First-principles data

[r2SCAN + SOC] PtSi3As2 [P1] (remark: The undoped crystal's own electrons and holes change the coefficient by 10 μV/K or more up to 10¹⁸ per cm³ at 600 K and up to 10¹⁹ at 900 K, and the second set's often at heavier doping and lower temperature too. Those values, of which some even have their sign reversed, hang on the gap, and on giving electrons and holes the same relaxation time. r2SCAN usually makes a gap too narrow. HSE06 gives these bands a gap of 0.76 eV): thermopower S (undoped, best-conducting direction, 600 K) = -286 μV/K, thermopower S (undoped, best-conducting direction, 900 K) = -228 μV/K, zero-doping Seebeck coefficient at 600 K in the second most conductive principal direction = 137 μV/K
[HSE] K2Li2HfSe4 [C2/m]: calculated minimum vertical gap between the valence and conduction bands = 1.87 eV, calculated band gap in the presence of spin-orbit coupling = 1.78 eV, calculated smallest same-k valence-to-conduction gap with SOC = 1.78 eV
[r²SCAN] amorphous Ga0.6Si0.4O1.46N0.16 on 4H-SiC (remark: a learned potential made the glass): insulator density = 3.484 g cm⁻³, insulator's high-frequency relative permittivity ε∞ = 2.761
[r²SCAN] tetragonal CoB [I4₁/amd, No. 141]: PDOS(EF) of cobalt 3d orbitals per eV per atom of Co = 0.61, PDOS(EF) of boron 2p orbitals per eV per atom of B = 0.12
[HSE] Nd2SiS5 [P21/c] (remark: 4f levels left out): calculated minimum vertical gap between the valence and conduction bands = 3.48 eV, calculated band gap in the presence of spin-orbit coupling = 3.27 eV
[r²SCAN] tetragonal Pt₂CuSn [I4/mmm, No. 139]: compression modulus = 196 GPa
[HSE] NZP-type CsZr₂(PO₄)₃: high-frequency relative permittivity = 2.86, refractive index n = 1.69, refractive index anisotropy (Δn) = 0.042, normal-incidence reflectivity from ε∞ = 0.066, electronic part of the polarisability (αel) = 24.6 Å³ per formula unit
[r²SCAN] orthorhombic ordered Hf₀.₅Zr₀.₅Cr₂ [F222, No. 22]: DOS at EF = 0.47 per eV per atom
[r²SCAN] rhombohedral AgNO₃ [R3c, No. 161]: average volume of silver atoms by Bader partitioning = 18.7 Å³, average volume of nitrogen atoms by Bader partitioning = 5.8 Å³, average volume of oxygen atoms by Bader partitioning = 12.8 Å³
[r²SCAN] L12 NbCo3 [Pm-3m]: ε2 at 3 eV excluding the intraband (Drude) term = 28, ε2 at 5 eV excluding the intraband (Drude) term = 7.8
[SOGGA] gamma′-Ni₃Al [Pm3̄m, No. 221], +3.6% (110) biaxial strain, out-of-plane dimension fixed: frequency of the lowest Γ-point optical mode (negative values denote imaginary frequencies) = 188.5 cm-1
[HSE] amorphous Sc2O3, holes trapped by the film itself (remark: this method failed its lab check; a learned potential made the glass): standard deviation of the thermodynamic transition level ε(+2/+1) with respect to the VBM, over sites = 0.27 eV, standard deviation of the thermodynamic transition level ε(+1/0) with respect to the VBM, over sites = 0.07 eV, standard deviation of the thermodynamic transition level ε(+2/0) with respect to the VBM, over sites = 0.16 eV
[r2SCAN+rVV10] orthorhombic Ca₂YSe₃ [Immm, No. 71]: PDOS(EF) of calcium 3d orbitals per eV per atom of Ca = 0.28, PDOS(EF) of yttrium 4d orbitals per eV per atom of Y = 0.97, PDOS(EF) of selenium 4p orbitals per eV per atom of Se = 0.045
[HSE] monoclinic K₃VF₆ [C2/m, No. 12]: calculated energy gap = 3.70 eV
[r²SCAN] monoclinic Ag₂Zn₃Al₂ [C2/m, No. 12]: 400–700 nm absorption cross section per volume of a sphere in water in the small-particle limit = 9.6 μm²/μm³, 700–1350 nm absorption cross section per volume of a sphere in water in the small-particle limit = 1.8 μm²/μm³
[MS-B86bl] tetragonal Ca₃Zn₂Ga [P4/mmm, No. 123]: formation energy = -0.25 eV per atom
[r²SCAN] tetragonal Zn₂AsCl [I4̄2d, No. 122]: effective mass of electrons in the (001) plane = 0.17 mₑ, c-axis electron effective mass = 0.18 mₑ
[r²SCAN] monoclinic Sr₂Ag₂Sn [C2/c, No. 15]: principal component of the electric field gradient at the tin site = 3.68 ×10²¹ V/m², EFG asymmetry parameter η at the Sn site = 0.33
[r²SCAN] orthorhombic ordered In₀.₂₅Al₀.₇₅As [Pmm2, No. 25]: frequency of the lowest Γ-point optical mode (negative values denote imaginary frequencies) = 64.84 cm-1
[r2SCAN+D4] rhombohedral PtAg₄H [R3̄m, No. 166]: formation energy = 0.07 eV per atom
[r2SCAN+rVV10] orthorhombic CdGa₂Cl₄ [Pbam, No. 55]: ΔE_hull = 109 meV atom⁻¹, cohesive energy (E_coh) = 2.85 eV per atom, density ρ = 3.50 g cm⁻³
[r²SCAN] tetragonal MnRhCuZn [I4̄m2, No. 119]: Mn–Cu nearest-neighbor distance = 2.61 angstrom, Mn–Rh nearest-neighbor distance = 2.61 angstrom, Rh–Zn nearest-neighbor distance = 2.61 angstrom
[r2SCAN + SOC] orthorhombic ZrP₂O₇ [Pnnm, No. 58], n-type carriers: max. power factor/τ (Seebeck magnitude ≥ 100 μV/K, T = 300 K) = 3.8 ×10¹⁰ W/(m K² s)
[PBEsol+DMFT] tetragonal Ti₄MoAl₃ [P4/mmm, No. 123], Ge substitutional on Al (Ge_{Al}) (site 2 of 3), substitution level 1/12: max. long-lived d moment (PM state) = 0.180 μ_B, max. d-shell μ_inst = 1.680 μ_B
[r²SCAN] orthorhombic CoPSe [Pca2₁, No. 29]: linear pressure coefficient of Eg = 4.8 meV/GPa, calculated derivative of the band gap with respect to ln V = -0.67 eV, calculated V(∂Eg^dir/∂V) = -0.33 eV, bulk modulus −V(∂P/∂V) = 142 GPa
[r²SCAN] monoclinic Ce₄CS₃ [P2/c, No. 13]: magnetic moment = 0.00 μB per atom
[r2SCAN+rVV10] InHf2AsTe2 [P-3m1]: density ρ = 8.68 g cm⁻³, cohesive energy (E_coh) = 4.82 eV per atom, DOS at the Fermi level = 0.295 per eV per atom
[r²SCAN] tetragonal Sc₂RuSn [P4/mmm, No. 123]: formation energy = -0.67 eV per atom
[r²SCAN] tetragonal Ca₂Pt₇AlAs₃ [I4̄m2, No. 119]: calculated energy gap = 0.00 eV
[r²SCAN] α-LaB₃O₆: specific heat cv at 298 K = 0.533 J/g·K
[GGA-PBEsol] hexagonal MgScNb₃VN₆ [P6₃22, No. 182]: mean atomic volume = 10.0 Å³/atom
[MACE-MPA-0 (machine-learned potential)] rhombohedral ordered In₂Si₁.₅Ge₀.₅O₇ [R3̄m, No. 166]: C44 = 117.2 GPa, Poisson's ratio νH in the Hill approximation = 0.316, speed of sound (longitudinal, polycrystalline) = 7.232 km s⁻¹, aggregate shear-wave velocity VS = 3.752 km s⁻¹, θD^el = 577.5 K